First-principles data

r²SCAN+rVV10 predicts that the (001) face of tetragonal bismuth oxide iodide (against: InP) has a surface ionization energy calculated with the slab's functional of 6.65 eV and a surface electron affinity χ at the slab's level of theory of 4.75 eV.